Computed values

Compound; Symmetry; Case; Theory; Result
TaInBa4O8; Cmmm; -; r2SCAN, harmonic, at constant volume; r2SCAN harmonic phonon heat capacity at 298 K 298 J/(mol K)
NiSnGe; F-43m; -; PBEsol+DMFT; linear specific heat coefficient γ 3.009 mJ/(mol K²)
WNi3; P63/mmc; -; PBEsol+DMFT; linear specific heat coefficient γ 10.116 mJ/(mol K²)
K2MnF5·H2O; P21/m; -; r2SCAN+U; "phonon contribution to the entropy (T = 50 K) 32 J/(mol K); phonon contribution to the entropy (T = 100 K) 92 J/(mol K); phonon contribution to the entropy (T = 200 K) 197 J/(mol K); phonon contribution to the entropy (T = 298 K) 276 J/(mol K); phonon contribution to the entropy (T = 600 K) 434 J/(mol K); phonon contribution to the entropy (T = 1000 K) 560 J/(mol K)"
B3P2Sb; Imm2; -; PET-OMAD-S (machine-learned potential); "frequency of the lowest Γ-point optical mode (negative values denote imaginary frequencies) 169.5 cm^-1; directionally averaged linear coefficient of thermal expansion (CTE) at 300 K 3.436 ×10⁻⁶ K⁻¹; macroscopic Grüneisen parameter at 300 K 0.695; C_P(T = 300 K) 98.52 J/(mol K); entropy (298.15 K) 85.50 J/(mol K)"
Co3Zr3GeSi2; P-62m; double counting: fixed, bands: pbesol, kelvin: 600; PBEsol+DMFT at 600 K with a fixed double counting; "magnetic-ion character at the poorer band edge in DMFT, set to 0 if gapless or if a wide band determines the gap 0.00 %; electronic heat capacity coefficient by DMFT 32.4 mJ/(mol K²)"
CaCSbF; Pm; -; PET-MAD, harmonic, on a structure that the potential relaxed and DFT didn't; "upper-to-lower edge frequency ratio of the lowest phonon band gap (machine-learning potential, 1 if no gap) 1; zero-point energy from a machine-learned potential 65.2 meV atom⁻¹; MLIP vibrational entropy S_vib at 298 K 110.0 J/(mol K)"
CuRu7; Fm-3m; -; PBEsol+DMFT; linear specific heat coefficient γ 37.176 mJ/(mol K²)